orthorhombic La₂ZrN (space group #71) / r²SCAN+rVV10 / unit cell volume (Z = 2): 206.3 Å³ / volume per atom: 25.79 Å³
rhombohedral ordered InP₀.₆As₀.₄ (space group #160) / vdW-DF-C09 / cell volume V (hexagonal axes, 30 atoms): 813.1 Å³
orthorhombic Ni₂InAs (space group #31) / DFT-r2SCAN / volume of the conventional unit cell (Z = 2): 119.6 Å³ / volume per atom: 14.95 Å³
Na2TiGeO5 (space group P4/nmm) / DFT-r2SCAN / unit cell volume (Z = 2): 226.8 Å³